Simulation summary

Task: estimate the DFT-LDA result for Ge2SiC [P-4m2].
Answer: DOS near EF (about ±0.2 eV) 0.059 states/eV per atom

Task: estimate the r2SCAN meta-GGA result for rhombohedral Li2GeWO6 [R3].
Answer: average volume per atom 9.4 Å³ per atom

Task: estimate the r²SCAN+SOC result for CsCd4As3 [R-3m].
Answer: DOS near EF (about ±0.4 eV) 0.064 states/eV per atom

Q: What does PW91 give for rhombohedral LiBS2 [R3m] (P = 6 GPa)?
A: The orientationally averaged effective hole mass (harmonic average) is 0.797 m_0.

Q: What does HSE06 hybrid DFT give for CsCu3O2 [P-3m1]?
A: The calculated bandgap is 2.79 eV.

Q: What does GGA-PBE give for GaPO4 [I-4]?
A: The density is 2.92 g/cc, the energy relative to competing phases is -90 meV/atom and the atomization energy per atom is 5.21 eV atom⁻¹.
Measurements on GaPO4 (P3121) find a density of 3570 kg/m³, or 3.57 g/cm³.

Task: estimate the SevenNet-0 (machine-learned potential) result for Hg2AsBr [R3m].
Answer: bulk modulus 24 GPa

Q: What does r²SCAN+rVV10 give for monoclinic AgYCl6 [C2]?
A: The calculated smallest direct band-gap energy Eg,dir is 0.52 eV.